Calculated properties

According to r2SCAN+rVV10, DyCoB (P4/nmm, #129) (remark: 4f moments left out) has a net magnetization of 0.00 μ_B/atom.
According to HSE06, Rb2Pt(CN)4 (Imma) has a net magnetization of 0.00 μ_B/atom.
According to vdW-DF-cx, orthorhombic EuF3 has a net magnetization of 1.50 μ_B/atom.
At the r2SCAN level, HfFeSi3 (Pnma) shows a net magnetization of 0.00 μ_B/atom.
At the r2SCAN level, Zr4CuSi (P4/mcc, #124) shows a net magnetization of 0.11 μ_B/atom.
According to r2SCAN, In3Se4 (Fd-3m, #227) has a net magnetization of 0.00 μ_B/atom.
At the r2SCAN level, Co3SnGe2 (P-62m, #189) shows a net magnetization of 0.00 μ_B/atom.
According to r2SCAN, MnRhZn6 (Fm-3m, #225) has a net magnetization of 0.00 μ_B/atom.
According to r2SCAN, BaGdCuO2(BO3) (P4bm, #100) has a net magnetization of 0.00 μ_B/atom.
At the r2SCAN+U level, V2P2O7 (C2/m, #12) shows a net magnetization of 0.00 μ_B/atom.
According to r2SCAN, Cu2NiTi3S8 (R-3m, #166) has a net magnetization of 0.00 μ_B/atom.
At the r2SCAN level, SrTiNb2N5 (Cmcm, #63) shows a net magnetization of 0.00 μ_B/atom.
At the r2SCAN level, Ni3Cu (Pmm2, #25) shows a net magnetization of 0.47 μ_B/atom.
According to r2SCAN, Nb4MoSe2S2 (C2/m, #12) has a net magnetization of 0.00 μ_B/atom.
At the SCAN+rVV10 level, BaCrF6 (Fm-3m, #225) shows a net magnetization of 0.25 μ_B/atom.
At the r2SCAN level, Hf6MnIn2 (P-62m, #189) shows a net magnetization of 0.00 μ_B/atom.